crystal	symmetry	functional	result
RbReO2F4	P-42_1m	r2SCAN+rVV10	number of 4p electrons per rubidium atom in filled states 6.0; normalized first moment of the occupied Rb 4p projected density of states about the VBM -7.04 eV; number of 5d electrons per rhenium atom in filled states 3.7; normalized first moment of the occupied Re 5d projected density of states about the VBM -4.47 eV; number of 2p electrons per oxygen atom in filled states 4.5; normalized first moment of the occupied O 2p projected density of states about the VBM -1.76 eV
MgPt9Sn2	P4/mmm	r2SCAN	intraband plasma frequency 3.00 eV; root mean square (RMS) electron velocity on the Fermi surface 3.05 ×10⁵ m/s; product of electrical resistivity ρ and carrier mean free path λ 18.0 ×10⁻¹⁶ Ω m²; ωp,min 2.24 eV; Drude plasma energy (maximum over directions) 3.31 eV; resistivity–mean free path product along the best axis 15.2 ×10⁻¹⁶ Ω m²